DFT results

When LiMoO6Ta (R3, No. 146) is calculated with r2SCAN, the magnetic moment is 0.00 μB per formula unit.
When Co3Si (Pm-3m, No. 221) is calculated with PBEsol, the magnetic moment is 1.09 μB per formula unit.